Calculated properties

When tetragonal Li2CuVS4 (lithium copper vanadium sulfide) (P-42m, tetragonal) is calculated with r2SCAN, the ε_elec from r2SCAN is 4.11.
We ran r2SCAN on orthorhombic Ba4InNbO8 (barium indium niobium oxide) (Cmmm, orthorhombic) and found that its ε_elec from r2SCAN is 4.20.
We ran r2SCAN on orthorhombic CaGeF6 (Pna2_1, orthorhombic) and found that its ε_elec from r2SCAN is 1.99.
When triclinic Na4PbO4 (sodium orthoplumbate) (P-1, triclinic) is calculated with r2SCAN, the ε_elec from r2SCAN is 3.19.
We ran r2SCAN on CsAsF6 (R-3) and found that its ε_elec from r2SCAN is 2.06.
We ran r2SCAN on RbBSe2 (C2/c) and found that its ε_elec from r2SCAN is 4.05.
When orthorhombic Cs2SnICl3 (Cmc2_1, orthorhombic) is calculated with r2SCAN, the ε_elec from r2SCAN is 3.58.
When Si3O4F4 (P212121) is calculated with r2SCAN, the ε_elec from r2SCAN is 1.93.
When cubic Rb2ZrBr6 (rubidium zirconium bromide) (Fm-3m, cubic) is calculated with r2SCAN, the ε_elec from r2SCAN is 3.41.
When monoclinic Mg2AlO2(BO3) (P2/m, monoclinic) is calculated with r2SCAN, the ε_elec from r2SCAN is 2.91.
We ran r2SCAN on cubic Cs2BaOsO6 (cesium barium osmium oxide) (Fm-3m, cubic) and found that its ε_elec from r2SCAN is 4.09.
When orthorhombic CsPbSb (cesium lead antimonide) (Imm2, orthorhombic) is calculated with r2SCAN, the ε_elec from r2SCAN is 11.96.
We ran r2SCAN on monoclinic NaAsSe2 (Cc, monoclinic) and found that its ε_elec from r2SCAN is 6.56.
When monoclinic CsTlTi2O5 (cesium thallium titanium oxide) (Cm, monoclinic) is calculated with r2SCAN, the ε_elec from r2SCAN is 4.21.
When LiBiO2 (Ibam) is calculated with r2SCAN, the ε_elec from r2SCAN is 4.96.
When Ac2O2Te (I4/mmm) is calculated with r2SCAN, the ε_elec from r2SCAN is 5.61.